| Compound | Theory | Valence offset (film less substrate) [eV] | Conduction offset (film less substrate) [eV] |
|---|---|---|---|
| Cmcm Sr₃Sn₂O₇ (100) grown on I4/mmm Ba₂ZrO₄ (001) | r2SCAN+rVV10 with HSE06 band edges | -0.365 | -0.845 |
| R-3m La₂GeI₂ (0001) grown on P6₃/mmc WSe₂ (0001) | r2SCAN+rVV10 with HSE06 band edges | 0.0543 | -0.726 |
| Pnnm OsAs₂ (010) grown on F-43m AlP (100), coincidence cell 2 | r2SCAN+rVV10 with HSE06 band edges | 0.506 | -0.506 |
| Fm-3m Cs₂PtCl₆ (111) grown on P-3m1 PtS₂ (0001) | r2SCAN+rVV10 with HSE06 band edges | -1.66 | 0.29 |